Calculated properties

| Crystal | Symmetry | Method | Remark | Result |
|---|---|---|---|---|
| LiO6RuSc2 | C2/m, #12 | TASK | another spin order may be lower | total magnetic moment 3.0 μB per formula unit |
| CCuF6 | I4/mcm, #140 | r2SCAN+rVV10 | - | magnetic moment 0.00 μB per formula unit |
| Ga2MnRhRu2 | C2/m, #12 | hybrid DFT (HSE06) | not the ground state | net magnetic moment per formula unit 3.51 μB |
| GaMoO6Y | Pna21, #33 | r2SCAN+rVV10 | - | magnetic moment per formula unit 0.00 μB |
| CdMnO6Ti2 | Pmc21, #26 | DFT (r2SCAN) | - | total spin moment per formula unit 0.00 μB |
| Pd3Se4 | C2/m | r2SCAN+rVV10 | - | total magnetic moment 0.00 μB per formula unit |
| As2Hg2Sr | P-3m1, #164 | r2SCAN+rVV10 | - | net magnetic moment per formula unit 0.00 μB |
| BIr5PtScSn | Imm2, #44 | DFT (r2SCAN) | - | net magnetic moment 0.00 μB per formula unit |
| AsLuTe | P4/nmm, #129 | r2SCAN+rVV10 | - | total spin moment per formula unit 0.00 μB |
| MnNiAl2 | P4/mmm | DFT (r2SCAN) | - | net magnetic moment 2.89 μB per formula unit |
| NOS2Y3 | R3m, #160 | hybrid DFT (HSE06) | - | total spin moment 0.00 μB per formula unit |
| AsKMoS | R3m, #160 | r2SCAN+rVV10 | - | total spin moment 0.00 μB per formula unit |
| Cu2PtTi | Cm, #8 | DFT (r2SCAN) | - | magnetic moment 0.00 μB/formula unit |
| AlAu2SiTh | P4/nmm, #129 | DFT (r2SCAN) | - | net moment per formula unit 0.00 μB |
| HNiO2 | C2/m | DFT-PBEsol | - | net moment 0.00 μB per formula unit |
| MnWB2 | Amm2 | DFT-PBEsol | other calculations of this phase find no net moment | total magnetic moment per formula unit 1.86 μB |
| Cd2Fe3O8Rh | R-3m, #166 | r2SCAN+U | - | net moment 0.00 μB per formula unit |
| FePtAgCu | I-4m2 | vdW-DF2 | another spin order may be lower | net moment per formula unit 3.28 μB |
| VNiSi | F-43m | DFT-PBEsol | another spin order may be lower | total spin moment 0.88 μB/formula unit |
| MoCo2Ni | I-4m2 | SCAN+rVV10 | another spin order may be lower | magnetic moment per formula unit 2.57 μB |
| Co3CuMn4Zn8 | Fmmm, #69 | DFT-PBEsol | another spin order may be lower | magnetic moment per formula unit 15.23 μB |
| Ca4Rh5Si3 | C2/m | DFT (r2SCAN) | - | net magnetic moment per formula unit 0.00 μB |
| K4MnPtS4 | C2/c, #15 | DFT (r2SCAN) | - | magnetic moment 0.00 μB per formula unit |
| LiRh2Tl | Fm-3m, #225 | DFT (r2SCAN) | - | total magnetic moment 0.00 μB per formula unit |